Computed values

Ca₂Pd₃AgSn₄ (P4̄m2, no. 115) by r²SCAN => real permittivity ε′ at 633 nm -12, imaginary dielectric function ε2(633 nm) 8.9
GaVO4 (I-4) by r²SCAN => formation energy relative to the convex hull 37 meV atom⁻¹, cohesive energy of the solid 5.44 eV per atom, crystal density 2.63 g cm⁻³
BaNbSbO₆ (Cm, no. 8) by evGW0@r2SCAN => theoretical band gap 5.43 eV
Hf₂Nb₂Zn (I4/mmm, no. 139) by r²SCAN => phonon energy ħω below which 50% of the resistivity ρ(77 K) arises 12 meV
In₂(CN₂)₃ (R3̄c, no. 167), native In interstitial by DD-RSH-CAM => (3+/+) CTL above the VBM 2.44 eV, (3+/+) CTL below the CBM 2.25 eV
Mn₅P₄ (I4/m, no. 87) by r²SCAN => intraband plasma frequency 2.19 eV, vF,rms 2.23 ×10⁵ m/s, interconnect figure of merit ρλ 26.3 ×10⁻¹⁶ Ω m², lowest plasma frequency ωp 1.41 eV, max. plasma freq. 3.23 eV, ρλ product along the best axis 13.4 ×10⁻¹⁶ Ω m²
Li₂In₃Sn₃ (R3̄m, no. 166) by r²SCAN => formation enthalpy -0.19 eV per atom
CoC (P-3m1) by r2SCAN+rVV10 => formation enthalpy 0.03 eV per atom
ordered Sr₀.₅Ca₀.₅AuSb (P3̄m1, no. 164) by r2SCAN+rVV10 => elastic stiffness C11 144 GPa, elastic stiffness C12 69.6 GPa, elastic stiffness C13 24.2 GPa, elastic stiffness C33 67.0 GPa, elastic stiffness C44 25.1 GPa, elastic stiffness C14 5.3 GPa
Ac₂NSBr (C2/m, no. 12) by HSE06 => theoretical band gap 2.11 eV
YNb(PO4)2(SO4) (Cc) by r²SCAN => ⟨q_Bader⟩(Y) 2.39 e, ⟨q_Bader⟩(Nb) 2.99 e, ⟨q_Bader⟩(P) 3.90 e, ⟨q_Bader⟩(S) 4.16 e, ⟨q_Bader⟩(O) -1.45 e
Mo3MnSn2C2 (P3m1) by PBEsol => formation enthalpy -0.06 eV per atom